Calculated properties

TM run on MgTiO3 (Cmcm) finished: unit cell volume = 193.9 Å³, number of atoms in the cell = 20
DFT (PBE) run on ordered Hf0.5Ti0.5O2 (P4/mmm) finished: unit cell volume (6 atoms) = 60.82 Å³
DFT (PBEsol) run on LiBiO3 (R-3) finished: unit cell volume (hexagonal axes, 30 atoms) = 373.6 Å³
r²SCAN+rVV10 run on CdPoO3 (P213) finished: unit cell volume = 303.4 Å³, number of atoms in the cell = 20, volume per atom = 15.17 Å³
r²SCAN+rVV10 run on MgHgF4 (P21/c) finished: unit cell volume = 147.6 Å³, number of atoms in the cell = 12, volume per atom = 12.30 Å³
DFT (LDA) run on AlGeTe3 (P-31m) finished: unit cell volume = 285.8 Å³, number of formula units Z = 2, volume per atom = 28.58 Å³
r²SCAN+rVV10 run on Cs4PoSe (P4/mmm) finished: unit cell volume (6 atoms) = 327.8 Å³
DFT (LDA) run on ZrRuPdGa (I-4m2) finished: unit cell volume = 122.0 Å³, number of formula units Z = 2, volume per atom = 15.25 Å³